First-principles data

When VMnLiF<sub>6</sub> (P321, No. 150) is calculated with r2SCAN+U, for one domain at 0 K, the absolute value of the piezoelectric charge constant d<sub>33</sub> along the c axis is 0.0 pC/N.

We ran r2SCAN, for one domain at 0 K on Sc4Ti3O12 (R3m) and found that its absolute value of the piezoelectric charge constant d<sub>33</sub> along the c axis is 5.9 pC/N.